Within DFT (r2SCAN), tetragonal Sr4CaF10 in I4/m, tetragonal (at T = 600 K) is found to have a percentage ratio of third-order to harmonic forces under classical thermal sampling of 30, a four-phonon percentage of the total scattering rate of heat-carrying phonons of 13 and a percent of lattice heat conduction due to interband phonon tunneling of 24.
scheelite calcium tungstate (at T = 300 K) was studied in DFT (r2SCAN), where its percentage ratio of third-order to harmonic forces under classical thermal sampling equals 14, its four-phonon percentage of the total scattering rate of heat-carrying phonons equals 5 and its percent of lattice heat conduction due to interband phonon tunneling equals 13.
rhombohedral Cu3VSeS3 in R3m, rhombohedral (at T = 600 K) was studied in DFT (r2SCAN), where its percentage ratio of third-order to harmonic forces under classical thermal sampling equals 27, its four-phonon percentage of the total scattering rate of heat-carrying phonons equals 21 and its percent of lattice heat conduction due to interband phonon tunneling equals 2.
MgTi2VO6 in R3 (at 300 K) was studied in r²SCAN+U, where its percentage ratio of third-order to harmonic forces under classical thermal sampling equals 16, its four-phonon percentage of the total scattering rate of heat-carrying phonons equals 3 and its percent of lattice heat conduction due to interband phonon tunneling equals 3.